Computed values

[HSE] LaLu₂O₃N (Pnma): computed lowest direct bandgap = 2.61 eV, computed electronic band gap Eg with SOC included = 2.61 eV
[HSE] sodium perchlorate (Pnma): computed lowest direct bandgap = 7.69 eV, computed electronic band gap Eg with SOC included = 7.69 eV
[HSE] ScAlCO (R3̄m): computed lowest direct bandgap = 2.44 eV, D_calc = 3.59 g/cm3, energy relative to the most stable decomposition products = 12 meV/atom
[HSE] calcium pyroniobate (P1̄): computed lowest direct bandgap = 5.77 eV
[HSE] MgBeSe₂ (I4̄2d): computed lowest direct bandgap = 3.62 eV
[HSE] Rb₂CeBr₂Cl₄ (I4/mmm): computed lowest direct bandgap = 2.94 eV, computed electronic band gap Eg with SOC included = 2.68 eV, computed lowest direct bandgap including spin-orbit interaction = 2.73 eV
[HSE] CdPdNpO₆ (P3̄1c): computed lowest direct bandgap = 2.80 eV
[HSE] copper tantalum telluride (P4̄3m): computed lowest direct bandgap = 2.28 eV
[HSE] La4Ni2ThTe8 (I-4): computed lowest direct bandgap = 1.24 eV
[HSE] Rb2PtAs2 (Cmcm): computed lowest direct bandgap = 1.20 eV, computed electronic band gap Eg with SOC included = 1.15 eV, computed lowest direct bandgap including spin-orbit interaction = 1.17 eV
[HSE] Sr₃CaS₄ (Cmmm): computed lowest direct bandgap = 3.43 eV, computed electronic band gap Eg with SOC included = 3.40 eV
[HSE] CoRhAsO₆ (P3̄1c): computed lowest direct bandgap = 0.55 eV